Calculated properties

formula & space group & case & functional & result \\
\hline
Ag₂ScInS₄ & I-4 & 1 + 1 superlattice & r2SCAN & computed bandgap 1.92 eV \\
Li2PbUSe4 & P2/m & - & r2SCAN & mean atomic volume 24.9 Å3/atom \\
TiPtNi2Ge2 & P4mm & - & PBEsol & incompressibility 182 GPa \\
YPt₅In₂ & I4/mmm & - & r2SCAN & density 15.43 g/cm^3; cohesive energy Ec 5.44 eV/atom; N(EF) 0.222 per eV per atom \\
Cs₂Te₃ & Cmc2₁ & F_Te defect, site 8b at 0.25 0.33 0.85 & HSE06 & (+/0) level relative to the valence band maximum 0.51 eV; (+/0) level's depth below the conduction band minimum 0.65 eV; (0/-) level relative to the valence band maximum 0.81 eV; (0/-) level's depth below the conduction band minimum 0.36 eV \\
FeNi₁₂Si₃ & P4/mmm & - & r2SCAN & mean atomic volume 10.5 Å3/atom \\
InₓAl₁₋ₓAs (x = 0.5)/InₓAl₁₋ₓAs (x = 0.625) heterojunction on a (001) InP substrate & - & - & HSE06 + spin-orbit coupling & Ec(In₀.₆₂₅Al₀.₃₇₅As) - Ec(In₀.₅Al₀.₅As) -0.177 eV; Ev(In₀.₅Al₀.₅As) - Ev(In₀.₆₂₅Al₀.₃₇₅As) -0.104 eV; computed band gap of In₀.₅Al₀.₅As 1.429 eV; computed band gap of In₀.₆₂₅Al₀.₃₇₅As 1.149 eV \\
Ca₄Pd₂Ga₃ & C2/m & - & r2SCAN & unscreened free-carrier plasma energy ħω_p 3.43 eV; smallest eigenvalue of the unscreened plasma frequency tensor 2.93 eV; position of the lowest plasmon resonance 11.16 eV; plasmonic figure of merit −ε′/ε″ at 633 nm 0.72; solar absorptance αs (opaque) 35 %; light transmittance τv of a 10 nm layer 38 % \\
LiGeBiSe₃ & Pm & - & HSE06 & E_rel (reference: P3m1 ordering, 33% unlike pairs) 12.48 meV atom⁻¹ \\
SrCrF₅ & C2/c & - & r2SCAN+U and HSE06 & frequency of the strongest IR mode 568 1/cm; integrated intensity of the strongest infrared absorption band 686 km/mol; combined IR intensity of all vibrational modes 2155 km/mol; highest polar longitudinal optical phonon frequency 692 1/cm \\
Y₂Ni₄Sn₃ & Cmce & - & r2SCAN & Re εr at 633 nm wavelength -0.65; Im(ε) at 633 nm 14 \\
Mg₂In & Immm & - & r2SCAN & energy width ΔE of the hyperbolic window 0.00 eV; mean interband ε″ (800–2500 nm) 43 \\